At the r²SCAN+U level, Cu2Mn3O24P6Sn [P1] shows a formation enthalpy of -2.11 eV per atom. At the DFT-PBEsol level, CGe3Si3Sn [Pmm2] shows a DOS within ~0.4 eV of E_F of 0.197 states/eV per atom. At the DFT-r2SCAN level, Ca6Rh2Sn [Immm] shows a n(Rh 4d) per atom summed over filled states of 9.0, a mean energy of the filled rhodium 4d states measured from the Fermi level of -1.95 eV, a n(Sn 5s) per atom summed over filled states of 1.7, a mean energy of the filled tin 5s states measured from the Fermi level of -7.17 eV, a n(Sn 5p) per atom summed over filled states of 4.3 and a mean energy of the filled tin 5p states measured from the Fermi level of -1.72 eV. At the DFT-r2SCAN level, the (10-10) surface of BaBeGeO4 [P63] shows a surface energy of 0.99 J/m². At the DFT-r2SCAN level, Mo(Si) in a-Si4N2O5 (mean over sites) (remark: the same calculation in HSE06 failed its lab check in oxides; a learned potential made the glass) shows a (2+/+) thermodynamic transition level above the valence band edge of -0.64 eV, a (+/0) thermodynamic transition level above the valence band edge of 1.31 eV and a (0/-) thermodynamic transition level above the valence band edge of 3.14 eV. At the r²SCAN+U level, LuMn8O48Se8Sr7 [P1] shows a mass density of 4.90 g/cm^3 and a formation energy ΔE_cp relative to the most competing phases of 97 meV per atom. At the DFT-PBEsol level, Al3Ga2InP6 [P-4m2] shows a total (electronic + ionic) dielectric constant of 11.8. At the r²SCAN+rVV10 level, Ir2La6SeTe3 [C2/m] shows a C11 of 121 GPa, a C12 of 36.9 GPa, a C13 of 47.8 GPa, a C22 of 96.2 GPa, a C23 of 49.6 GPa and a C33 of 89.9 GPa. At the DFT-r2SCAN level, La3Ni3Sb4 [I-43d] shows a mean net atomic charge of La from Bader analysis of 1.47 e, a mean net atomic charge of Ni from Bader analysis of -0.49 e and a mean net atomic charge of Sb from Bader analysis of -0.73 e. At the DFT-r2SCAN level, PbSc2 [P4/nmm] shows a cell volume per atom of 24.5 Å³ per atom. At the DFT-HSE06 level, N(Se) in CdGaSbSe [R3m] shows a (0/-) thermodynamic transition level above the valence band edge of 0.03 eV and a (0/-) thermodynamic transition level below the conduction band edge of 0.94 eV. According to DFT-r2SCAN, Sr3Pt7Sn2 [R-3m] has an average atomic basin volume of strontium from Bader analysis of 17.7 Å³, an average atomic basin volume of platinum from Bader analysis of 22.7 Å³ and an average atomic basin volume of tin from Bader analysis of 17.3 Å³. According to r²SCAN+rVV10, CsSSeU [R3m] has a PDOS(E_F) of uranium 6d orbitals per eV per atom of U of 0.084, a PDOS(E_F) of uranium 5f orbitals per eV per atom of U of 0.29, a PDOS(E_F) of selenium 4p orbitals per eV per atom of Se of 0.027 and a PDOS(E_F) of sulfur 3p orbitals per eV per atom of S of 0.024. According to r²SCAN+rVV10, C11H12N2OS [P-1] has a C11 of 21.7 GPa, a C12 of 10.1 GPa, a C13 of 8.1 GPa, a C22 of 20.2 GPa, a C23 of 3.6 GPa and a C33 of 34.0 GPa. According to r²SCAN with spin–orbit coupling, F8RaSc2 [C2/m] has a hole-band spin splitting of 0.00 meV, a spin-splitting parameter α of the valence band of 0.00 eV Å, a conduction-band spin splitting Δ_c of 0.00 meV and a spin-splitting coefficient α_CB of 0.00 eV Å. According to DFT-r2SCAN, Ta4OsSi3 [I4/mcm] has a formation enthalpy of -0.58 eV per atom. At the r²SCAN+rVV10 level, β-Pb3(PO4)2 [R-3m] shows a bulk/shear modulus ratio of 5.57, a longitudinal elastic wave velocity (v_l) of 3.64 km/s, a shear wave velocity of 1.39 km/s, an average speed of sound of 1.57 km/s, a θ_Debye of 197 K and a minimum lattice thermal conductivity of 0.63 W/mK. At the DFT-r2SCAN level, Mg2O8Sn3 [P63mc] shows a m_e* (DOS) of 0.31 m_0, an effective density of states in the conduction band at 300 K of 4.3e+18 per cm³, an energy separation between the two lowest conduction bands of 1.60 eV, a hole effective mass of 6.2 m_0, an effective hole mass for density of states calculations of 9.7 m_0 and a N_V (300 K) of 7.6e+20 per cm³. According to LAK, Hg(Ga) (site 1 of 3) in Ga3InSeTe3 [P3m1] (1 in 12) (remark: doubtful: the moment doesn't fit the electron count, so bands are partly filled on this k-mesh) has a total spin moment m_s of the cell of 0.555 μB and a largest on-site spin moment of 0.031 μB. At the PBEsol+DMFT level, infinite-layer LaNiO2 shows a largest local d moment surviving at long times in the paramagnet of 0.740 μB, a maximum short-time (τ = 0) d-shell moment of 1.082 μB and a ratio of the quasiparticle effective mass to the band mass of 9.232. At the DFT-r2SCAN level, Bi2MgO6Ti [R3] (at 300 K) shows a lattice thermal conductivity (κ_l) along [100] of 2.6 W/mK, a LTC along the b-axis of 2.6 W/mK and a κ_ph ∥ c of 2.4 W/mK. At the DFT-HSE06 level, PbS2Sn [C2/m] shows a cell volume per atom of 25.6 Å³ per atom. At the DFT-r2SCAN level, Y2ScRhAl3Si2 [Amm2] shows an unscreened intraband plasma energy of 2.75 eV, an unscreened plasma energy (minimum over polarisation directions) of 2.62 eV, a lowest bulk plasmon energy of 15.59 eV, a solar absorptance at zero transmittance of 51 %, a light transmittance τ_v of a 10 nm layer of 23 % and an energy width ΔE of the hyperbolic window of 0.00 eV. According to DFT-PBEsol, CsNaHgO2 [I4mm] has a CBM effective mass of 0.74 m_0.